Computed values

compound, space group, system, functional, remark, electron effective mass [electron masses]
ordered PbSe1.5S0.5, "Pm, no. 6", -, GLLB-SC, -, 0.62
ordered Mg0.75Zn0.25S, "P-43m, no. 215", -, HSE06 hybrid DFT, -, 0.25
BaPrCuTe3, "Cmcm, no. 63", -, r2SCAN+rVV10, -, 0.51
RaHf(PO4)2, C2/m, -, r2SCAN meta-GGA, -, 1.00
aluminum niobate (AlNbO4), "P2_12_12, no. 18", -, optPBE-vdW, doubtful, 1.34
LiGaC, "F-43m, no. 216", -, DFT-LDA, -, 0.30
Gd3NpO4Br4, "Amm2, no. 38", -, r2SCAN+rVV10, -, 4.60
PdSeBr2, "P-1, no. 2", -, r2SCAN+rVV10, -, 0.72
indium monoselenide (InSe), -, "nanosheet, uniaxial ε = +0.8% along the shortest lattice translation", GLLB-SC, -, 0.20
C10H22Cl4N2Pt, P21/c, -, r2SCAN+rVV10, -, 3.80
C6H14N2O9, "C2/c, no. 15", -, r2SCAN+rVV10, -, 4.00
HgCoPuO6, "P-31c, no. 163", -, r2SCAN+U, -, 6.00